Simulation summary

Q: What does r2SCAN give for Zr2TiNi2Pd2As4 [Pm]?
A: The cell volume V (Z = 1) is 182.9 Å³.

Task: estimate the r2SCAN result for tetragonal BaNi2As2 [I4/mmm].
Answer: unit cell volume (10 atoms) 201.0 Å³

Q: What does PET-MAD-S 1.6 (machine-learned potential) give for cubic spinel germanium(IV) nitride?
A: The unit cell volume (Z = 8) is 552.6 Å³.

Q: What does PBEsol give for Ge4Si7C [P3m1]?
A: The volume of the conventional unit cell (Z = 1) is 232.6 Å³.